First-principles data

Li4Br3Cl (Pm-3m)
functional: PET-OMAD-S (machine-learned potential)
ΔH_mix relative to LiCl (Fm-3m) and LiBr (Fm-3m): 10.84 meV per atom